Simulation summary

C6H12O4 (space group P2/c) by r2SCAN+rVV10 → mean Bader charge (C) 0.29 e, mean Bader charge (H) 0.05 e, mean Bader charge (O) -0.59 e
Sr2CoScPO3 (space group P4/nmm) by r²SCAN → mean Bader charge (Sr) 1.55 e, mean Bader charge (Co) 0.15 e, mean Bader charge (Sc) 1.99 e, mean Bader charge (P) -0.88 e, mean Bader charge (O) -1.45 e
monoclinic lead indium protactinium chloride (PbIn2PaCl8) (space group P2/m, #10) by r2SCAN+rVV10 → mean Bader charge (Pb) 1.37 e, mean Bader charge (In) 0.82 e, mean Bader charge (Pa) 2.49 e, mean Bader charge (Cl) -0.69 e
orthorhombic Ca3SbP (space group Cmcm, #63) by r2SCAN+rVV10 → mean Bader charge (Ca) 1.41 e, mean Bader charge (Sb) -2.11 e, mean Bader charge (P) -2.12 e
rhombohedral lithium barium uranium sulfide (LiBa3US6) (space group R-3c, #167) by r2SCAN+rVV10 → mean Bader charge (Li) 0.92 e, mean Bader charge (Ba) 1.49 e, mean Bader charge (U) 2.12 e, mean Bader charge (S) -1.25 e
cubic dysprosium copper antimonide (Dy3Cu3Sb4) (space group I-43d, #220) by r²SCAN → mean Bader charge (Dy) 1.62 e, mean Bader charge (Cu) -0.48 e, mean Bader charge (Sb) -0.86 e
Cs2MoI2Cl4 (space group I4/mmm) by r2SCAN+U+rVV10 → mean Bader charge (Cs) 0.86 e, mean Bader charge (Mo) 1.81 e, mean Bader charge (I) -0.50 e, mean Bader charge (Cl) -0.63 e
monoclinic chromium rhodium oxide (CrRhO4) (space group P21/c, #14) by r2SCAN+U → mean Bader charge (Cr) 2.07 e, mean Bader charge (Rh) 1.73 e, mean Bader charge (O) -0.95 e